monoclinic CdMg₅S₆ (space group No. 12) / the RPA on the rivals' mixture (on r2SCAN's orbitals) / ΔE_RPA relative to the competing phase mixture: 26 meV/atom